First-principles data

Na2Cd(PO4)F (Pnma, no. 62) / r²SCAN (remark: without LO-TO splitting) / highest zone-center phonon frequency: 1124 cm-1
α-gallium(III) phosphate (P3_121, no. 152), F_O center, site 6c at 0.13 0.73 0.8, in the growth that favours it most / r2SCAN with HSE06 band edges / formation energy with Fermi level in mid gap: 0.36 eV
MnV2O6 (C2/c), at 600 K / r2SCAN+U / lattice thermal conductivity (a): 1.4 W/(m K) / lattice thermal conductivity (b): 1.4 W/(m K) / lattice thermal conductivity (c): 2.1 W/(m K)
SrCrF4 (I4/mcm, no. 140) / r2SCAN+U / formation energy: -3.50 eV/atom